monoclinic Ni(VO)₂(PO₄)₂ [P2₁/c, No. 14], 600 K; r2SCAN+U; cubic anharmonic force as a percentage of the harmonic force at classical thermal displacements: 19; 4ph percentage of the scattering rate of heat-carrying modes: 16; percentage contribution of tunneling to thermal conductivity: 23
tetragonal MgTaMoO₆ [P4₂nm, No. 102], 300 K; r2SCAN+U; cubic anharmonic force as a percentage of the harmonic force at classical thermal displacements: 14; 4ph percentage of the scattering rate of heat-carrying modes: 18; percentage contribution of tunneling to thermal conductivity: 20
garnet-type Mn₃Fe₂Ge₃O₁₂, 300 K; r2SCAN+U; cubic anharmonic force as a percentage of the harmonic force at classical thermal displacements: 15; 4ph percentage of the scattering rate of heat-carrying modes: 15; percentage contribution of tunneling to thermal conductivity: 70
tetragonal La₂NTeF [I4̄m2, No. 119], 300 K; r²SCAN; cubic anharmonic force as a percentage of the harmonic force at classical thermal displacements: 15; 4ph percentage of the scattering rate of heat-carrying modes: 13; percentage contribution of tunneling to thermal conductivity: 3
haydeeite (Cu₃Mg(OH)₆Cl₂), 300 K; r2SCAN+rVV10; cubic anharmonic force as a percentage of the harmonic force at classical thermal displacements: 19
monoclinic Sr₂Zr₃O₈ [C2/m, No. 12], 300 K; r²SCAN; cubic anharmonic force as a percentage of the harmonic force at classical thermal displacements: 15; 4ph percentage of the scattering rate of heat-carrying modes: 4; percentage contribution of tunneling to thermal conductivity: 5
orthorhombic CsBeCrSe₃ [Cmcm, No. 63], 600 K; r2SCAN+rVV10; cubic anharmonic force as a percentage of the harmonic force at classical thermal displacements: 29; 4ph percentage of the scattering rate of heat-carrying modes: 19; percentage contribution of tunneling to thermal conductivity: 7
monoclinic BaNdInO₄ [P2₁/c, No. 14], 300 K; r²SCAN; cubic anharmonic force as a percentage of the harmonic force at classical thermal displacements: 17; 4ph percentage of the scattering rate of heat-carrying modes: 15; percentage contribution of tunneling to thermal conductivity: 25
trigonal samarium oxysulfide (Sm₂O₂S) [P3̄m1, No. 164], 600 K; r²SCAN; cubic anharmonic force as a percentage of the harmonic force at classical thermal displacements: 21; 4ph percentage of the scattering rate of heat-carrying modes: 8; percentage contribution of tunneling to thermal conductivity: 2
monoclinic Li₂Co(SO₄)₂, 300 K; r2SCAN+U; cubic anharmonic force as a percentage of the harmonic force at classical thermal displacements: 13; 4ph percentage of the scattering rate of heat-carrying modes: 19; percentage contribution of tunneling to thermal conductivity: 12
monoclinic Ca₂MnWO₆ [P2₁/c, No. 14], 600 K; r2SCAN+U; cubic anharmonic force as a percentage of the harmonic force at classical thermal displacements: 23; 4ph percentage of the scattering rate of heat-carrying modes: 15; percentage contribution of tunneling to thermal conductivity: 35
cubic Na₃Co(CO₃)₂Cl [Fd3̄, No. 203], 300 K; r2SCAN+U; cubic anharmonic force as a percentage of the harmonic force at classical thermal displacements: 14; 4ph percentage of the scattering rate of heat-carrying modes: 11; percentage contribution of tunneling to thermal conductivity: 38